First-principles data

At the r2SCAN+SOC level, a neutral H_i center in Au6AgSn (P-6m2) (24-atom cell) shows a density of states N(E) averaged over approximately E_F ± 0.4 eV of 0.278 states/eV per atom.

At the r2SCAN level, PuPO (Cmcm) shows an electronic density of states at the Fermi level N(E_F) of 0.74 per eV per atom.

At the HSE06 + SOC level, electrons in Ba3Sc2F12 (P4/mbm) (remark: The electrons are so heavy that they may hop rather than move in bands, which the calculation assumes) shows a thermopower S with 1e+18 carriers/cm³ at 300 K of -683 uV/K, a thermopower S with 1e+19 carriers/cm³ at 300 K of -485 uV/K, a thermopower S with 1e+20 carriers/cm³ at 300 K of -289 uV/K and a thermopower S with 1e+21 carriers/cm³ at 300 K of -113 uV/K.

According to r2SCAN+rVV10, β-dialuminum tritelluride has a shear modulus μ of 10.8 GPa, a modulus of elasticity of 27.0 GPa, a transverse contraction ratio of 0.25, a mass density of 4.36 g/cm^3, a bulk modulus of elasticity of 17.0 GPa and a universal anisotropy index (5G_V/G_R + K_V/K_R − 6) of 1.9. In experiments on Al2Te3 (disordered-vacancy wurtzite type, P63mc), the density is 4.54 g/cm³.

At the r2SCAN level, ScCo2BC (Cmcm) shows a 400–700 nm absorption cross section per volume of a sphere in water in the small-particle limit of 14 μm²/μm³ and a 700–1350 nm absorption cross section per volume of a sphere in water in the small-particle limit of 4.9 μm²/μm³.

At the PBEsol level, InGe2Te3 (Immm) (-1.5% biaxial strain in the (001) plane) shows an atomic volume of 26.5 Å³ per atom.

At the LDA level, Sc2PtAg (P4/mmm) (remark: doubtful) shows a density of states N(E) averaged over approximately E_F ± 0.2 eV of 0.758 states/eV per atom.

According to r2SCAN, Sr2InReN4 (P-1) has a bulk-to-shear modulus ratio of 1.92, a v_l of 4.13 km/s, a S-wave velocity V_S of 2.29 km/s, a Debye-averaged speed of sound of 2.55 km/s, a θ_Debye of 288 K and a minimum lattice thermal conductivity of 0.70 W/(m·K).

At the r2SCAN + SOC level, holes in CoSb2-type iridium dinitride (remark: The undoped crystal's own electrons and holes change the coefficient by 10 μV/K or more up to 10¹⁹ per cm³ at 600 K and up to 10²⁰ at 900 K, and the second set's often at heavier doping and lower temperature too. Those values hang on the gap, and on giving electrons and holes the same relaxation time. r2SCAN usually makes a gap too narrow. HSE06 gives these bands a gap of 1.10 eV) shows a maximum PF/τ at 300 K of 21 ×10¹⁰ W/(m K² s), a maximum PF/τ at 600 K of 55 ×10¹⁰ W/(m K² s) and a maximum PF/τ at 900 K of 88 ×10¹⁰ W/(m K² s).

At the r2SCAN level, Ba4CaSb3O12 (Im-3m) shows a reflectance (λ = 450 nm) of 11 %, a reflectance (λ = 550 nm) of 9 %, a reflectance (λ = 633 nm) of 8 % and a reflectance (λ = 650 nm) of 8 %.

At the HSE06 level, SrPt3Se4 (Pm-3n) shows a calculated electronic band gap of 0.00 eV.

According to r2SCAN, CuNbTe2 (P21/m) has a Cu 3d electron count per atom (filled states) of 9.8, a copper 3d band centre (filled states only, Fermi level at zero) of -3.09 eV, a Nb 4d electron count per atom (filled states) of 4.4, a niobium 4d band centre (filled states only, Fermi level at zero) of -2.27 eV, a Te 5s electron count per atom (filled states) of 1.8 and a tellurium 5s band centre (filled states only, Fermi level at zero) of -11.90 eV.

According to r2SCAN+rVV10 with HSE06 band edges, S vacancy in Ga2TeS2 (I41md) (in the growth that favours it most) has a formation energy at the VBM for charge state +2 of 0.74 eV, a formation energy at the VBM for charge state 0 of 1.63 eV, a formation energy at the VBM for charge state -1 of 3.59 eV, a formation energy at the VBM for charge state -2 of 5.72 eV, a formation energy at the VBM for charge state -3 of 9.12 eV and a formation energy at the VBM for charge state -4 of 12.29 eV.

At the r2SCAN level, a neutral V_Nb center (next to 7 Nb and 1 Ta) in Ta3Nb8 (C2/m) (33-atom cell) shows an average outward relaxation of the first-neighbor shell around the defect of -0.105 Å and a displacement d_max of the most displaced host atom of 0.169 Å.

At the r2SCAN level, a (110) film of VCoAs (about 8 Å thick (on the ordered crystal's own axes), with Ru for the outermost Co) (remark: doubtful) shows an electron work function of 4.49 eV.

At the r2SCAN+rVV10 level, AgSnSbSe3 (P21/m) shows an occupied Sb 5s band centre relative to the VBM of -8.64 eV, a Sb 5p electron count per atom (filled states) of 2.5, a Se 4p electron count per atom (filled states) of 4.5 and an occupied Se 4p band centre relative to the VBM of -2.91 eV.